Task: estimate the r²SCAN result for Y3InO in I4/mmm, tetragonal.
Answer: energy above hull 64 meV/atom, cohesive energy 5.04 eV/atom, states at Fermi level 0.55 per eV per atom, unenhanced Sommerfeld coefficient 6.45 mJ/(mol K²) and density 5.65 g/cm³

Q: What does r²SCAN give for FePd6In in P4/mmm?
A: The energy above hull is 17 meV/atom, the cohesive energy is 4.27 eV/atom, the states at Fermi level is 0.58 per eV per atom, the unenhanced Sommerfeld coefficient is 10.96 mJ/(mol K²) and the density is 11.06 g/cm³.

Task: estimate the r²SCAN result for WPt6Cu5 in Cmmm, orthorhombic.
Answer: energy above hull 10 meV/atom, cohesive energy 5.34 eV/atom, states at Fermi level 0.48 per eV per atom, unenhanced Sommerfeld coefficient 13.6 mJ/(mol K²), density 16.75 g/cm³ and formation energy with spin-orbit coupling -0.198 eV/atom

Q: What does PBEsol+DMFT give for Ti5VSn2O2 in Amm2, orthorhombic (pressure: 6 GPa)?
A: The electronic heat capacity coefficient γ is 22.24 mJ/(mol K²).

Task: estimate the r²SCAN result for CsLi2BS3 in Pnma.
Answer: isochoric heat capacity (50 K) 48.3 J/(mol K), isochoric heat capacity (100 K) 79.8 J/(mol K), isochoric heat capacity (200 K) 122.5 J/(mol K), isochoric heat capacity (298 K) 142.8 J/(mol K), isochoric heat capacity (600 K) 164.5 J/(mol K) and isochoric heat capacity (1000 K) 170.8 J/(mol K)

Q: What does PBEsol+DMFT give for MoPt2-type VPt2 in Immm, orthorhombic?
A: The electronic heat capacity coefficient γ is 6.099 mJ/(mol K²).

Task: estimate the r²SCAN+U result for NiCoFeO4 in Imma, orthorhombic.
Answer: isochoric heat capacity (50 K) 9.1 J/(mol K), isochoric heat capacity (100 K) 37.8 J/(mol K), isochoric heat capacity (200 K) 95.2 J/(mol K), isochoric heat capacity (298 K) 128.1 J/(mol K), isochoric heat capacity (600 K) 160.3 J/(mol K) and isochoric heat capacity (1000 K) 169.4 J/(mol K)

Q: What does PET-OMat, harmonic, on a structure that the potential relaxed and DFT didn't give for CaFeIn3O4 in R-3m, rhombohedral?
A: The ratio of the lowest phonon gap's upper edge to its lower (1 if there is no gap) by a learned potential is 1.03, the zero-point energy by a learned potential is 44.8 meV per atom and the vibrational entropy at 298 K by a learned potential is 253.8 J/(mol K).